Q: What does r2SCAN meta-GGA give for Ag4InSr (space group F-43m)?
A: The 400–700 nm absorption cross section per volume of a sphere in water in the small-particle limit is 21 μm²/μm³ and the 700–1350 nm absorption cross section per volume of a sphere in water in the small-particle limit is 5.2 μm²/μm³.